| compound | symmetry | system | method | result |
|---|---|---|---|---|
| Na3AmCl6 | R3 | - | r2SCAN+rVV10 | ⟨V_Bader⟩(Na) 9.2 Å3; ⟨V_Bader⟩(Am) 19.9 Å3; ⟨V_Bader⟩(Cl) 35.0 Å3 |
| Cd2Sn2As3P | C2 | conduction-band electrons | HSE06 + spin-orbit coupling | Seebeck coefficient S at T = 600 K and doping concentration 1e+18 cm⁻³ -204 μV K⁻¹; Seebeck coefficient S at T = 600 K and doping concentration 1e+19 cm⁻³ -78 μV K⁻¹ |
| NaTlUBr6 | P-31c | - | r2SCAN+U | local magnetic moment on U 1.97 μB |
| Li3Ge | Fm-3m | - | LDA | calculated band gap Eg 0.0 eV |